First-principles data

Task: estimate the PET-MAD-S 1.6+D3(BJ) (machine-learned potential) result for K2ScTlF6 (R3).
Answer: unit-cell volume (hexagonal axes, 60 atoms) 1066 Å³

Q: What does PBEsol give for rhombohedral AuNO3 (R-3c)?
A: The unit-cell volume (hexagonal axes) is 393.5 Å³ and the number of atoms in the cell is 30.

Task: estimate the r²SCAN result for TaGaC (Cmce).
Answer: unit-cell volume 2015 Å³ and number of formula units Z 48

Q: What does r2SCAN+D3(BJ) give for monoclinic V10InGa (C2/m)?
A: The unit-cell volume is 328.3 Å³ and the number of atoms in the cell is 24.

Q: What does r2SCAN+SOC give for tetragonal MgTi2Nb (P4/mmm)?
A: The unit-cell volume is 74.36 Å³ and the number of atoms in the cell is 4.

Task: estimate the r²SCAN result for monoclinic Tl2CrTiCl6 (C2).
Answer: unit-cell volume 1035 Å³ and number of formula units Z 4

Q: What does r²SCAN give for tetragonal YRhAu2 (I4/mmm)?
A: The unit-cell volume (8 atoms) is 145.3 Å³.

Q: What does Hartree-Fock give for monoclinic Li2MgZrSe4 (P2/m)?
A: The unit-cell volume is 178.3 Å³ and the number of atoms in the cell is 8.